V6O5F19 (P1) / r2SCAN+U+rVV10 shifted to the HSE06 gap / refractive index n (λ → ∞) 1.84 / electronic part of the relative permittivity (ε_el) 3.40 / n(589 nm) 1.89 / static electronic birefringence 0.084 / refractive-index anisotropy at 589 nm 0.093 / constringence 27
monoclinic Cu4ScInAl2S4Se4 (No. 5) / DFT-HSE06 / E_mix (ref. Cu2InAlS2Se2 and Cu2ScAlS2Se2, both C2) 0.298 meV/atom
orthorhombic PdAg2Zn3 (No. 65) / DFT-r2SCAN / plasma energy 8.53 eV / root mean square (RMS) electron velocity on the Fermi surface 12.2 ×10⁵ m/s / ρ_0 × λ 8.40 ×10⁻¹⁶ Ω m² / ħω_p,min 8.46 eV / maximum plasma energy ħω_p 8.59 eV / resistivity scaling figure of merit ρλ for the best axis 8.33 ×10⁻¹⁶ Ω m²
beta-ruthenium tetraphosphide(111) slab (No. 2), outermost layer P, subsurface P and Ru / DFT-r2SCAN / average surface stress (f_xx + f_yy)/2 (positive in tension) 0.4 N/m